* AuYF₆ in R3̄: r2SCAN (remark: doubtful: it relaxed to a cell whose proportions differ from the given one's by over 8%) unit cell volume (hexagonal axes) 381.3 Å³, number of formula units Z 3
* LaZnBiO in P4/nmm: PBE unit cell volume 182.4 Å³, number of formula units Z 2
* Ge₃Si in P4̄m2: r2SCAN unit cell volume 88.16 Å³, number of atoms in the cell 4
* Au₃Pd in I4/mmm: r2SCAN+rVV10 unit cell volume (8 atoms) 132.2 Å³, volume per atom 16.53 Å³